DFT results

At the DFT-r2SCAN level, KCoTiSe3 (P21/m) shows a mean spins with what they induce (Co) of 1.77 μB.